Simulation summary

| crystal | space group | method | logarithmic mean energy of the phonons that couple [meV] | London penetration depth without defects in r2SCAN [nm] | coherence length without defects in r2SCAN [nm] | spread of the superconducting gap over the Fermi surface in r2SCAN [%] | product of λ and the phonons' mean square energy in r2SCAN [meV²] |
|---|---|---|---|---|---|---|---|
| Zr₆ZnPb₂ intermetallic | P-62m | r²SCAN | 12.8 | 87 | 266 | 47 | 120 |